According to DFT-HSE06, Cu2C3N3H5I2 [P-1] has a computed electronic band gap of 3.3 eV.
At the r²SCAN+rVV10 shifted to the HSE06 gap level, C3H7O8Yb [P-1] shows a direct absorption onset at α = 1 μm⁻¹ of 4.80 eV, a computed absorption onset relative to the band gap of 0.02 eV, a direct optical absorption coefficient α at λ = 589 nm of 0.00 per μm and a maximum theoretical PV efficiency for a 0.5-micrometer-thick absorber (direct absorption only) of 0.0 %.
According to r²SCAN + spin-orbit coupling, n-type carriers in davidlloydite (Zn3(AsO4)2·4H2O) has a S at carrier concentration 1e+18 cm⁻³ and T = 600 K of -475 uV/K, a S at carrier concentration 1e+19 cm⁻³ and T = 600 K of -280 uV/K and a S at carrier concentration 1e+20 cm⁻³ and T = 600 K of -111 uV/K.
At the r²SCAN+rVV10 level, ScAl3C3(0001) deposited on germanium(111) shows a W_sep of 1.75 J/m², a shortest interatomic distance across the interface of 2.17 angstrom and a dipole-induced potential shift at the interface of -2.97 eV.
At the DFT-r2SCAN level, TaNiB2 [Pnma, #62] shows an elastic modulus c44 of 238 GPa, an elastic modulus c55 of 168 GPa and an elastic modulus c66 of 217 GPa.
According to DFT-r2SCAN, Na2Sb4O7 [C2/c] has an electron band mass of 1.20 m₀.
At the r²SCAN+rVV10 level, BaSrMnSe3 [Cmcm, #63] (remark: has imaginary modes) shows a largest imaginary phonon frequency of -30 cm⁻¹, a maximum phonon frequency of 244 cm⁻¹ and a highest zone-center longitudinal optical phonon frequency of 243 cm⁻¹.
At the HSE06 + spin-orbit coupling level, n-type carriers in Cs2MgH4 [I4/mmm, #139] shows a S at carrier concentration 1e+18 cm⁻³ and T = 900 K of -675 uV/K, a S at carrier concentration 1e+19 cm⁻³ and T = 900 K of -478 uV/K, a S at carrier concentration 1e+20 cm⁻³ and T = 900 K of -286 uV/K and a S at carrier concentration 1e+21 cm⁻³ and T = 900 K of -126 uV/K.
According to r²SCAN+D3(BJ), the point defect V_Cl⁰ in NaICl2 [R-3m, #166] (28-site supercell) has a total magnetic moment per cell of 0.950 μ_B and a largest atomic spin magnetic moment of 0.137 μ_B.
According to r²SCAN+rVV10 shifted to the HSE06 gap, AgBSe2 [C2/c, #15] has a long-wavelength refractive index of 2.73, an ion-clamped dielectric constant of 7.43, a n(589 nm) of 3.01, a birefringence in the long-wavelength limit of 0.263, a birefringence Δn at 589 nm of 0.388 and a direct absorption onset at α = 1 μm⁻¹ of 2.34 eV.
At the DFT-r2SCAN level, Gd4Si3S12 [R3c, #161] (at a temperature of 600 K) shows a 3rd-order/2nd-order force ratio in percent for thermal displacements with classical statistics of 22, a four-phonon percentage of the total scattering rate of heat-carrying phonons of 28 and a coherence contribution to lattice thermal conductivity in percent of 65.
According to r²SCAN+rVV10, CaY5Te6 [C2/m] has a formation energy from the elements of -1.6 eV/atom.
At the r²SCAN+U level, V3Sb(PO4)4 [Pm, #6] shows a rate of change of the band gap with pressure of -11.4 meV/GPa, a computed derivative of the band gap with respect to ln V of 0.64 eV, a computed derivative of the smallest direct gap with respect to ln V of 0.04 eV, a volume dependence of the magnetic moment, ∂ln m/∂ln V of 0.05 and a bulk modulus (K) of 56.2 GPa.
At the DFT-PBEsol level, SrAl2Te4 [I422] (-0.75% biaxial strain in the (001) plane) shows a lowest zone-center optical phonon frequency (negative if imaginary) of 37.36 cm⁻¹, a direction-averaged optical dielectric constant of 8.184 and a directionally averaged long-wavelength refractive index of 2.861.
According to r²SCAN+rVV10, SnPO3F [P2_1/c, #14] has a ρ of 4.14 g cm⁻³, an energy above the lowest-energy combination of other phases of -26 meV atom⁻¹ and a cohesion energy of 5.02 eV/atom.
According to r²SCAN+rVV10, S [Fddd] has a density-of-states mass of conduction electrons of 1.6 m₀, an effective DOS Nc (T = 300 K) of 5.2e+19 cm^-3, an energy separation between the two lowest conduction bands of 0.25 eV, a mh* of 1.0 m₀, a DOS effective mass m*_DOS (holes) of 1.0 m₀ and an effective density of states in the valence band at 300 K of 2.6e+19 cm^-3.
At the r²SCAN+rVV10 shifted to the HSE06 gap level, C7H7N2NdO8 [P-1, #2] shows a 589 nm refractive index along an indicatrix axis inclined at 44° to a of 1.57, a principal refractive index at 589 nm (56° from b) of 1.78 and a principal index of refraction at λ = 589 nm with vibration direction 48° from c of 1.87.
According to DFT-r2SCAN, SrLa2SnO6 [R-3, #148] has an elastic modulus c15 of -16.2 GPa.
According to r²SCAN+rVV10, BiBr3 [C2/m, #12] has a vibrational Helmholtz energy A_vib at 50 K of 14 meV atom⁻¹, a vibrational Helmholtz energy A_vib at 100 K of 4 meV atom⁻¹, a vibrational Helmholtz energy A_vib at 200 K of -32 meV atom⁻¹, a vibrational Helmholtz energy A_vib at 298 K of -80 meV atom⁻¹, a vibrational Helmholtz energy A_vib at 600 K of -270 meV atom⁻¹ and a vibrational Helmholtz energy A_vib at 1000 K of -582 meV atom⁻¹.
At the PBE0 level, cubic FeS2 shows a computed electronic band gap of 3.5 eV.
At the r²SCAN+rVV10 level, Cs3Sm2HoTe6 [C2/m, #12] shows a formation energy from the elements of -1.7 eV/atom.
At the r²SCAN+rVV10 level, Mg4CdTe5 [P3m1] shows a computed nonpolar reference bandgap of 0.32 eV.
At the DFT-r2SCAN level, Ba2LaRhO6 [Fm-3m, #225] shows a real part of the relative permittivity at 633 nm of 3.9 and an imaginary part of the dielectric constant at a wavelength of 633 nm of 7.4.
At the DFT-r2SCAN level, La2FeAlO6 [C2/m, #12] ((001) plane strained biaxially by +3%) shows a largest atomic spin magnetic moment of 4.105 μ_B, an energy relative to the unstrained structure of 22.50 meV atom⁻¹ and a ⟨σ∥⟩ (tension positive) of 10.17 GPa.
According to DFT-r2SCAN, La2InGe [Fm-3m, #225] has a ρ of 6.711 g cm⁻³, a mean nearest-neighbor separation of 3.344 angstrom, a length of lattice vector a of 7.722 angstrom and an average of the 8 shortest interatomic distances from the Ge site of 3.344 angstrom.
According to DFT-HSE06, the (110) surface of beta-Ag8SnSe6 (outermost layer Se, subsurface Ag, Ag and Ag, from the bulk band edges) has an E_vac − E_VBM of 5.8 eV.
According to DFT-r2SCAN, Pt2InAl [Pmmm, #47] has an imaginary dielectric function ε2 (interband only) at 0.5 eV of 37, an imaginary dielectric function ε2 (interband only) at 0.75 eV of 30, an imaginary dielectric function ε2 (interband only) at 1 eV of 31, an imaginary dielectric function ε2 (interband only) at 1.25 eV of 22, an imaginary dielectric function ε2 (interband only) at 1.5 eV of 20 and an imaginary dielectric function ε2 (interband only) at 2 eV of 16.
At the DFT-r2SCAN level, SrRhCu2Ga4 [R-3m, #166] shows an elastic modulus c11 of 163 GPa, an elastic modulus c12 of 69.6 GPa, an elastic modulus c13 of 39.6 GPa, an elastic modulus c33 of 127 GPa, an elastic modulus c44 of 40.9 GPa and an elastic modulus c14 of -25.2 GPa.
According to DFT-r2SCAN, V3C2 [R-3c, #167] has a plasma energy ħω_p along a of 2.8 eV and an ωp (E ∥ c) of 5.0 eV.
According to Boltzmann equation in r²SCAN+U, Mn3NF3 [Pm-3m, #221] (temperature: 300) has an average phonon linewidth-to-frequency ratio at 300 K from the Boltzmann transport equation with r2SCAN+U of 4.42 % and an off-diagonal share of the phonon thermal conductivity at 300 K in an r2SCAN+U BTE calculation of 8.00 %.
At the DFT-HSE06 level, the (100) surface of V8Mo [I4/mmm, #139] (slab thickness = 13.4 Å) (remark: doubtful: it includes the strain energy of another functional's geometry) shows a surface energy σ of 2.6 J/m².
At the r²SCAN+rVV10 with HSE06 band edges level, interstitial O in O1-NiO2 [P-3m1] (in equilibrium with the phases into which the crystal would decompose) (remark: further charges may be stable) shows a defect formation energy at the valence band maximum (q = 0) of 1.63 eV and a defect formation energy at the valence band maximum (q = -1) of 4.29 eV.